Calculated properties

With DFT (r2SCAN), we obtain for In2PAs(11-20) surface in P-6m2 (7.7 Å film) a mean distance to the nearest neighbour of 2.700 Å, a distance between the film's outermost nuclei of 7.206 Å and a shortest distance between two atoms of 2.673 Å.